Formula	Symmetry	Case	Theory	Remark	Result
Ca2Zr3O8	C2/m	zirconium interstitial (Zr_i), at the allowed chemical potentials that minimize its formation energy	r2SCAN with HSE06 band edges	further charges may be stable	defect formation energy E^f for a mid-gap Fermi level -3.16 eV
I-43d Cu15Si4(100) on Fm-3m HgPo(100)	-	-	r2SCAN+rVV10	-	work per unit area to separate the interface into two free surfaces 1.66 J/m²; minimum distance across the interface d_min 2.65 Å; contact potential difference (CPD) -0.08 eV
CrAu3	I4/mmm	-	SevenNet-l3i5 (machine-learned potential)	-	E_f 0.1 eV per atom
CaPtNiGa2	I-4m2	-	DFT-HSE06	-	lowest zone-centre optic mode frequency (negative when imaginary) 110.8 cm⁻¹
CsCu3Zn2V2O10Cl	C2	-	DFT-r2SCAN	-	electron effective mass at 8° from the c axis 3.0 m_0; effective mass of conduction electrons along a direction inclined 8° to the reciprocal lattice vector a* 4.1 m_0; electron effective mass along b 6.4 m_0
SiGeS4	P-3m1	1:1 superlattice	DFT (LDA)	-	stiffness matrix element C33 34.42 GPa; stiffness matrix element C44 12.64 GPa; ν_VRH 0.220
Mg2Zn2Al3	C2/m	-	DFT-r2SCAN	-	plasma energy ħω_p 7.53 eV; root-mean-square Fermi velocity 10.8 ×10⁵ m/s; ρ·λ 10.0 ×10⁻¹⁶ Ω m²; smallest principal plasma frequency 5.95 eV; highest plasma frequency ω_p in any direction 8.31 eV; electrical resistivity times electron mean free path (ρ·λ) for transport along the best axis 8.47 ×10⁻¹⁶ Ω m²
Co2RuInC	P4/mmm	-	r2SCAN + spin-orbit coupling	-	m_orb(Co) for M ∥ a 0.043 μB
LaAu2As2	I4/mmm	-	DFT-r2SCAN	-	main component V_zz of the EFG tensor at La 4.55 ×10²¹ V/m²; asymmetry parameter of the electric field gradient at La 0.00; magnitude of the La quadrupole coupling constant 22.7 MHz; highest NQR transition frequency for La 4.86 MHz; main component V_zz of the EFG tensor at As 17.2 ×10²¹ V/m²; asymmetry parameter of the electric field gradient at As 0.00
C5H7O2Tl	Iba2	-	r2SCAN+rVV10	-	mean Bader charge on thallium atoms 0.79 e; mean Bader charge on hydrogen atoms 0.03 e; mean Bader charge on carbon atoms 0.30 e; mean Bader charge on oxygen atoms -1.24 e
BaYCuCoO5	P4/nmm	-	r2SCAN+U	-	average Bader volume per Ba atom 21.7 Å^3; average Bader volume per Y atom 11.9 Å^3; average Bader volume per Cu atom 9.9 Å^3; average Bader volume per Co atom 8.4 Å^3; average Bader volume per O atom 12.3 Å^3
PbHg3TeSe3	Cm	-	DFT-PBEsol	doubtful	one-third of the trace of the high-frequency dielectric tensor 13.59; mean long-wavelength refractive index 3.686
Be2Zn3CdSe2S2Te2	P1	-	PET-MAD-S 1.6+D3(BJ) (machine-learned potential)	-	bulk modulus 63 GPa
Ti6PdGaN2	Fm-3m	-	DFT-r2SCAN	-	main component V_zz of the EFG tensor at N 0.00 ×10²¹ V/m²
film of a-Zr0.9Mg0.1O1.9 on 4H-SiC	-	-	r2SCAN with hybrid band edges	a learned potential made the glass; this method failed a lab check: barrier for electrons	electron injection barrier 0.352 eV
Sr2NiFeO6	Fm-3m	-	r2SCAN+U	-	reflectance at a wavelength of 450 nm 29 %; reflectance at a wavelength of 550 nm 24 %; reflectance at a wavelength of 633 nm 21 %; reflectance at a wavelength of 650 nm 21 %
lead uranate	C2/c	-	DFT-HSE06	-	calculated band-gap energy 3.7 eV
PtCuZn4	C2/m	-	DFT-r2SCAN	-	main component V_zz of the EFG tensor at Cu -3.59 ×10²¹ V/m²; asymmetry parameter of the electric field gradient at Cu 0.11; magnitude of the Cu quadrupole coupling constant 19.1 MHz; highest NQR transition frequency for Cu 9.58 MHz
SeI3	C2/m	-	r2SCAN+rVV10	-	volume per atom 40 Å^3/atom
Ge2ON2	Imm2	-	DFT-r2SCAN	-	elastic stiffness constant C44 55.3 GPa; elastic stiffness constant C55 92.8 GPa; elastic stiffness constant C66 21.8 GPa
C13H8AgF3N2O3S2	P-1	-	r2SCAN+rVV10	-	energy above hull (E_hull) 294 meV/atom; E_coh 5.02 eV per atom; ρ_calc 2.19 g/cm³
VTe2–1L ZrNCl interface	-	-	r2SCAN+rVV10 with HSE06 band edges	this method failed a lab check: a barrier's change between two contacts, against spectra	n-type Schottky barrier height 0.30 eV; p-type Schottky barrier height 2.581 eV
Sr2ScMoO6	P2_1/c	-	r2SCAN+U shifted to the HSE06 gap	-	calculated excess of the optical onset over the energy gap 0.64 eV; energy at which direct absorption first reaches 10 per micrometre 1.85 eV; direct absorption coefficient at 589 nm 12 per μm; η_max of an ideal 0.5 μm thick solar cell (direct transitions only) 12.0 %
solongoite (Ca2[B3O4(OH)4]Cl)	-	-	DFT-HSE06	-	calculated min. direct gap 7.36 eV; calculated energy gap including spin-orbit interaction 7.31 eV